| crystal | symmetry | case | method | result |
|---|---|---|---|---|
| monoclinic Ca3Ag4Zn4 | C2/m | - | r2SCAN | states at the Fermi level 0.46 per eV per atom |
| monoclinic Ca2FeSbO6 | P2_1/c | - | r²SCAN+U | net magnetic moment 0.0 μB/atom |
| CaMgSi2O6 diopside | - | - | r²SCAN + spin-orbit coupling | valence spin splitting 0.00 meV; valence spin splitting coefficient α 0.00 eV Å; conduction spin splitting 0.00 meV; conduction spin splitting coefficient α 0.00 eV Å |
| cubic Ti4Nb4W4CoCu3 | P-43m | - | r2SCAN | net magnetic moment 0.1 μB/atom |
| monoclinic Sr2Pd2Pt | C2/c | - | r2SCAN | quadrupole coupling size (Pd) 190 MHz; highest NQR line (Pd) 55.0 MHz |
| monoclinic Ba2MnZrS6 | P2_1/c | - | r2SCAN | formation energy -1.7 eV/atom |
| Pm-3m ZrRu(100) on Fm-3m YSe(100) | - | - | r²SCAN+rVV10 | work of separation 2.54 J/m²; shortest distance across 2.49 Å; contact potential 1.31 eV |
| chalcopyrite GaAs0.5P0.5 | - | - | r2SCAN | powder d 53.3 pm/V; largest d with pump and harmonic polarised alike 72.9 pm/V; Miller ratio 0.065 pm/V |
| orthorhombic BaZnTe2O7 | Ama2 | T/K = 600 | r2SCAN | median speed (heat carriers along the worst direction) 2.0 km/s; median lifetime (heat carriers along the worst direction) 7.9 ps |
| hexagonal K2NaSb | P6_3/mmc | recoil-free γ-ray resonance absorption by antimony-121 | r²SCAN+rVV10 | isomer shift against InSb (Sb) 1.15 mm/s; quadrupole coupling (Sb) -0.31 mm/s; field gradient Vzz (Sb) 0.70 ×10²¹ V/m²; field gradient's asymmetry (Sb) 0.00 |
| tetragonal ordered RbMgAs0.5Sb0.5 | P4mm | - | r2SCAN | lowest optical phonon at the zone centre (negative if imaginary) 64.70 cm⁻¹ |
| tetragonal Hf4FeCu | P4/mmm | - | r2SCAN | sizes of spin moments (with spin-orbit coupling, Fe) 1.40 μB |
| thorium dioxide (111)/germanium (111) interface | - | - | r²SCAN+rVV10 | work of separation 0.629 J/m²; shortest distance across 3.40 Å; interface dipole -0.111 eV |
| TiW3B4 | Pmm2 | - | r2SCAN | elastic constant (C11) 623 GPa; elastic constant (C12) 194 GPa; elastic constant (C13) 171 GPa; elastic constant (C22) 548 GPa; elastic constant (C23) 213 GPa; elastic constant (C33) 605 GPa |
| triclinic V2Si2O7 | P-1 | - | r²SCAN+U | bulk modulus 175 GPa |
| orthorhombic Fe2Cr3O12 | Pbcn | - | r²SCAN+U | field gradient Vzz (Fe) 0.63 ×10²¹ V/m²; field gradient's asymmetry (Fe) 0.88 |